DFT results

| compound | symmetry | functional | result |
|---|---|---|---|
| Mg₂MoSe₃ | P1̄ | r2SCAN+rVV10 | unit-cell volume (Z = 12) 1465 Å³; volume per atom 20.35 Å³ |
| Sr₂IrC | I4̄2d | r²SCAN | unit-cell volume 452.6 Å³; number of formula units Z 4 |
| PdNi | P3̄m1 | PBEsol | unit-cell volume (Z = 2) 50.93 Å³ |
| HfTi₅N₆ | C2/m | RPBE | unit-cell volume (Z = 2) 245.7 Å³ |
| Mn2RuAl3 | P4/mmm | MACE-MPA-0 (machine-learned potential) | unit-cell volume (6 atoms) 81.00 Å³; volume per atom 13.50 Å³ |
| Ta6CrMo5 | Immm | MACE-MPA-0 (machine-learned potential) | unit-cell volume 398.7 Å³; number of formula units Z 2 |
| Mg₂RhAlIn₂ | C2/m | HSE06 | unit-cell volume (12 atoms) 235.1 Å³ |
| C₁₂H₈Cu₂N₄S₃ | P2/c | r2SCAN+rVV10 | unit-cell volume 705.9 Å³; number of formula units Z 2; volume per atom 12.17 Å³ |
| C₁₅H₁₂O₂S | P1̄ | r2SCAN+rVV10 | unit-cell volume 579.0 Å³; number of atoms in the cell 60; volume per atom 9.650 Å³ |
| ordered CdS₀.₅Se₀.₅ | P4̄m2 | PET-MAD-S 1.6 (machine-learned potential) | unit-cell volume 108.1 Å³; number of atoms in the cell 4 |
| Ce₃Y₂ThN₆ | C2/m | r²SCAN | unit-cell volume 386.4 Å³; number of atoms in the cell 24 |
| Co₅Pt | Cmmm | EAM (force field) | unit-cell volume 139.2 Å³; number of atoms in the cell 12 |
| HgF2 | Fm-3m | r²SCAN | unit-cell volume 172.1 Å³; number of atoms in the cell 12 |
| LiSnCl₃ (lithium tin trichloride) | P6₃ | r2SCAN+rVV10 | unit-cell volume (Z = 2) 243.8 Å³ |
| ScGaAl₂O₆ | Pna2₁ | r²SCAN | unit-cell volume (Z = 4) 402.4 Å³; volume per atom 10.06 Å³ |
| ferroelectric lithium niobate | - | optB88-vdW | unit-cell volume (hexagonal axes, Z = 6) 321.0 Å³ |